Simulation summary

| formula | symmetry | case | functional | remark | result | experimental value |
|---|---|---|---|---|---|---|
| MgCd4Zn3S8 | #156 | - | LDA | - | conduction-band effective mass 0.14 m_0 | - |
| GdErO2Br2 | #99 | - | r²SCAN+rVV10 | - | ab-plane hole mass 2.2 m_0; hole eff. mass (c direction) 1.2 m_0 | - |
| CdZnSn2As4 | #82 | - | r²SCAN+rVV10 | - | EFG Vzz (Cd) -0.26 ×10²¹ V/m²; Cd-site field-gradient asymmetry parameter 0.00; EFG Vzz (Zn) 0.61 ×10²¹ V/m²; Zn-site field-gradient asymmetry parameter 0.00; size of the Zn NMR quadrupolar coupling CQ 1.81 MHz; highest ν_NQR(Zn) 0.542 MHz | - |
| LaInTeO6 | #163 | temp. 600 K | r2SCAN | - | median mean free path of heat-carrying phonons 15 nm; κ-weighted median phonon speed 2.7 km/s; median lifetime of the phonons responsible for heat conduction 4.6 ps | - |
| phase Pi Al3Si2O7(OH)3 | - | - | r²SCAN with spin–orbit coupling | - | valence-band spin splitting 0.00 meV; valence-band linear Rashba/Dresselhaus spin-splitting coefficient 0.00 eV Å; SOC-induced conduction-band spin splitting 0.00 meV; spin-splitting coefficient α for conduction electrons 0.00 eV Å | - |
| BaMnAsO6 | P312 | - | r²SCAN+U | without LO-TO splitting | top zone-centre optical mode 698 1/cm | - |
| Mn2TiSe3 | #6 | - | r²SCAN+rVV10 | - | ratio of bulk to shear moduli (K/G) 1.96; longitudinal sound velocity 3.64 km/s; transverse wave speed cT 2.01 km/s; Debye sound velocity vD 2.23 km/s; Debye temperature 244 K; glass limit of κ_lat 0.57 W/(m·K) | - |
| a-Al16.1Si12.7Y8.6O62.5 | - | - | r²SCAN+rVV10 | a learned potential made the glass | specific heat capacity in the harmonic approximation at 500 K 0.809 J/(g K); specific heat capacity in the harmonic approximation at 600 K 0.852 J/(g K) | - |
| Sr2Cu4ZnSi3 | #115 | - | r2SCAN | - | imaginary part of the interband dielectric function at 0.5 eV 61; imaginary part of the interband dielectric function at 0.75 eV 31; imaginary part of the interband dielectric function at 1 eV 28; imaginary part of the interband dielectric function at 1.25 eV 21; imaginary part of the interband dielectric function at 1.5 eV 17; imaginary part of the interband dielectric function at 2 eV 11 | - |
| amorphous germanium-arsenic-selenium (23 at.% Ge, 9 at.% As and 68 at.% Se) | - | - | r²SCAN+rVV10 | a learned potential made the glass; this method failed its lab check; its conductivities tend to be low | Allen–Feldman thermal conductivity κAF at T = 600 K 0.146 W/(m·K) | - |
| Zn4OTe3 | #215 | (001) biaxial strain, ε = +3% | PET-OMAD-S (machine-learned potential) | without LO-TO splitting | top zone-centre optical mode 328 1/cm | - |
| La4ZnGa3 | #139 | - | r2SCAN | - | product of resistivity and electron mean free path along the least favourable axis 23.6 ×10⁻¹⁶ Ω m² | - |
| FeCo4 | #87 | - | r2SCAN | - | elastic shear modulus 110 GPa; E-modulus 279 GPa; Poisson's ratio 0.27; D_calc 8.70 g/cm^3; bulk modulus 202 GPa; AU 0.98 | - |
| MgAl2O4 (magnesium aluminum oxide) | #156 | - | r2SCAN | - | stiffness matrix element C11 378 GPa; stiffness matrix element C12 126 GPa; stiffness matrix element C13 96.8 GPa; stiffness matrix element C33 400 GPa; stiffness matrix element C44 94.0 GPa; stiffness matrix element C14 -42.2 GPa | - |
| TeS2 | C2 | +4.5% shear strain between [001] and [010] | PET-MAD-S 1.6+D3(BJ) (machine-learned potential) | doubtful: it relaxed to a cell whose proportions differ from the given one's by over 8% | wavenumber of the lowest-lying optical phonon at the Brillouin zone centre (negative if imaginary) 132.4 1/cm | - |
| PtIn2/GaN(000-1) interface | - | - | r2SCAN | - | areal energy density of the interface 1.79 J/m2 | - |
| CaAl2As2O7 | #155 | - | HSE06 | - | computed direct gap Eg^dir 5.66 eV | - |
| CsFe(SO4)2 | P-3 | - | r²SCAN+U | - | root-mean-square displacement of cesium along the c axis at 298 K 0.172 Å; root mean square atomic displacement (Cs, ⊥ c, 298 K) 0.133 Å; root-mean-square displacement of iron along the c axis at 298 K 0.104 Å; root mean square atomic displacement (Fe, ⊥ c, 298 K) 0.082 Å; root-mean-square displacement of sulfur along the c axis at 298 K 0.097 Å; root mean square atomic displacement (S, ⊥ c, 298 K) 0.083 Å | - |
| ZrTaSi | Fmmm | - | PET-OMAD-S (machine-learned potential) | - | heat of formation -0.73 eV per atom | - |
| VFeCo2 | #166 | - | r2SCAN | - | product of resistivity and electron mean free path along the least favourable axis 15.6 ×10⁻¹⁶ Ω m²; transport spin polarisation 6 % | - |
| Y5SiSe4 | #87 | (100) slab, film 18.1 angstroms in thickness | PBEsol | - | work function φ 2.79 eV | - |
| Ge5Si4C | #160 | (11-20) slab, film 5.7 angstroms in thickness | HSE06 | doubtful: it includes the strain energy of another functional's geometry | E_surf 0.86 J/m2 | - |
| Dy2Au3Ga5 | #72 | - | r2SCAN | - | heat of formation -0.65 eV per atom | - |
| HoNiGe2 | #63 | - | r2SCAN | metallic, and in good metals electrons carry most of the heat | ratio of bulk to shear moduli (K/G) 2.59; longitudinal sound velocity 4.39 km/s; transverse wave speed cT 2.22 km/s; Debye sound velocity vD 2.49 km/s; Debye temperature 286 K; glass limit of κ_lat 0.73 W/(m·K) | - |
| BaPdSn2Ge | #107 | - | r2SCAN | - | 450 nm reflectance 57 %; 550 nm reflectance 57 %; 633 nm reflectance 53 %; 650 nm reflectance 52 % | - |
| Cu2ZnAlSi3AsP8 | #81 | - | r2SCAN | - | net magnetization 0.00 μB/atom | - |
| Ca2Pt4Sn3 | #64 | - | r2SCAN | - | imaginary part of the interband dielectric function at 0.5 eV 95; imaginary part of the interband dielectric function at 0.75 eV 53; imaginary part of the interband dielectric function at 1 eV 37; imaginary part of the interband dielectric function at 1.25 eV 25; imaginary part of the interband dielectric function at 1.5 eV 18; imaginary part of the interband dielectric function at 2 eV 12 | - |
| 14H-SiC | P3m1 | - | HSE06 | - | conduction-band effective mass 0.46 m_0 | SiC (phase not stated): electron mass = 0.6 m_e |
| Mg5In6Al | Immm | - | r2SCAN | - | unscreened intraband plasma energy 8.34 eV; lowest of the three principal unscreened plasma energies 7.76 eV; energy of the lowest plasmon mode 11.70 eV; plasmonic quality factor −ε1/ε2 at 633 nm 1.5; solar absorptance of an opaque sample 14 %; fraction of daylight transmitted by a 10-nm-thick film 13 % | - |
| SrLaMgNbO6 | #82 | electron carriers | r²SCAN with spin–orbit coupling | - | absolute Seebeck coefficient S(T = 600 K) at doping level N = 1e+18 cm⁻³ -774 μV/K; absolute Seebeck coefficient S(T = 600 K) at doping level N = 1e+19 cm⁻³ -576 μV/K; absolute Seebeck coefficient S(T = 600 K) at doping level N = 1e+20 cm⁻³ -379 μV/K; absolute Seebeck coefficient S(T = 600 K) at doping level N = 1e+21 cm⁻³ -189 μV/K | - |
| CuZrF6 (copper(II) hexafluorozirconate) | #2 | (111) slab, terminated by F over 2 F | r2SCAN | - | unoccupied surface-state position below the conduction band edge 0.79 eV; average surface stress (fxx + fyy)/2 (positive in tension) 0.8 N/m | - |
| HfTe3 (2L) | - | - | r²SCAN+rVV10 | - | kn 54.7 GPa/nm; interlayer shear stiffness 14.3 GPa/nm; interlayer gap d_gap (nucleus to nucleus) 3.342 Å | - |